Calculated properties

| Compound | Symmetry | Theory | Remark | Result |
|---|---|---|---|---|
| Y2AgSi | Fm-3m | DFT-PBEsol | - | unit cell volume (Z = 4) 349.0 Å³ |
| Au4AgIn | Cmmm | DFT-HSE06 | - | unit cell volume (Z = 2) 218.9 Å³ |
| Sc2ZnSnO6 | R3 | DFT-r2SCAN | - | unit cell volume (hexagonal axes) 347.8 Å³; number of formula units Z 3 |
| CaAgSCl | R3m | rVV10 | - | unit cell volume (hexagonal axes) 292.4 Å³; number of atoms in the cell 12 |
| Tl2VOF5 | Imm2 | r2SCAN+rVV10 | - | unit cell volume 374.2 Å³; number of atoms in the cell 18; volume per atom 20.79 Å³ |
| Y4P2O3 | P-6m2 | DFT (LDA) | - | unit cell volume 155.1 Å³; number of atoms in the cell 9 |
| MgSnP | P4/nmm | DFT-PBEsol | - | unit cell volume 156.0 Å³; number of formula units Z 2 |
| Li2Cu2NpS4 | C2/m | DFT-r2SCAN | - | unit cell volume 335.7 Å³; number of atoms in the cell 18 |
| Ti4Cu3Hg | I4/mmm | BEEF-vdW | - | unit cell volume 251.4 Å³; number of atoms in the cell 16 |
| ScO | Pmmn | DFT-r2SCAN | - | unit cell volume (Z = 6) 172.7 Å³ |
| L10 CoPt | - | EAM (force field) | - | unit cell volume 25.76 Å³; number of atoms in the cell 2; volume per atom 12.88 Å³ |
| LaNiB3O7 | Cmme | DFT-r2SCAN | - | unit cell volume (48 atoms) 437.3 Å³ |
| bcc In | - | DFT (LDA) | - | unit cell volume (2 atoms) 49.72 Å³; volume per atom 24.86 Å³ |
| α-N | Pa-3 | PBEsol+D3 | - | unit cell volume 157.2 Å³; number of atoms in the cell 8; volume per atom 19.65 Å³ |
| Lu3Pt3In2Sn | Amm2 | PET-OMAD-S (machine-learned potential) | - | unit cell volume (18 atoms) 365.9 Å³ |
| BaGd2CuO5 | Pnma | r2SCAN+U | - | unit cell volume 509.4 Å³; number of atoms in the cell 36 |
| ScNiGa5 | P4/mmm | DFT-r2SCAN | - | unit cell volume 111.5 Å³; number of atoms in the cell 7 |
| CeRhIn5 | P4/mmm | B3LYP | - | unit cell volume 175.4 Å³; number of formula units Z 1 |
| NiAl2GeO6 | R3 | DFT-r2SCAN | - | unit cell volume (hexagonal axes, 30 atoms) 269.1 Å³ |
| Cd2HgS2Se | P3m1 | PET-MAD-S 1.6 (machine-learned potential) | - | unit cell volume 160.6 Å³; number of formula units Z 1 |
| TiGe2O6 | C2 | SevenNet-0 (machine-learned potential) | - | unit cell volume (18 atoms) 294.3 Å³ |
| pyrite-type NiP2 | - | DFT-r2SCAN | - | unit cell volume 160.9 Å³; number of atoms in the cell 12 |
| Fe2Au5Si | Pbam | BEEF-vdW | not the ground state | unit cell volume 268.4 Å³; number of formula units Z 2; volume per atom 16.78 Å³ |
| ilmenite FeTiO3 | - | DFT (LDA) | - | unit cell volume (hexagonal axes) 292.5 Å³; number of atoms in the cell 30 |
| Sn | P6_3/mmc | PET-OMAD-S (machine-learned potential) | - | unit cell volume (8 atoms) 278.3 Å³ |
| Ca2RhNiGe2 | P-4m2 | DFT-HSE06 | - | unit cell volume (Z = 1) 118.8 Å³ |
| TiZrSi2O8 | I-4m2 | MACE-MPA-0 (machine-learned potential) | - | unit cell volume 256.5 Å³; number of formula units Z 2; volume per atom 10.69 Å³ |
| KLiSn4Br10 | I422 | optB88-vdW | - | unit cell volume 998.3 Å³; number of formula units Z 2; volume per atom 31.20 Å³ |
| Sr2AuGa3 | P-6m2 | DFT-PBEsol | - | unit cell volume 148.2 Å³; number of formula units Z 1; volume per atom 24.70 Å³ |
| CaAl2Sb2O7 | R-3 | DFT-HSE06 | - | unit cell volume (hexagonal axes) 544.3 Å³; number of atoms in the cell 36 |
| BeZn5Se6 | P3m1 | DFT-r2SCAN | - | unit cell volume (Z = 1) 262.2 Å³ |
| beta-SnS | Cmcm | optB86b-vdW | - | unit cell volume (Z = 4) 191.5 Å³; volume per atom 23.94 Å³ |